RbBaPS$_{4}$ (space group Pnma, no. 62)
functional: r2SCAN+rVV10
specific heat at constant volume at 298 K: 0.406 kJ/(kg K)

Cr/AlGaAs$_{2}$(110) Schottky junction
functional: DFT-r2SCAN
energy per unit interface area: 1.84 J/m^2